{"compound": "Y(SeO3)2", "space_group": "P21/c", "method": "r²SCAN", "remark": "without LO-TO splitting", "highest-frequency Γ mode without LO–TO splitting [1/cm]": 845}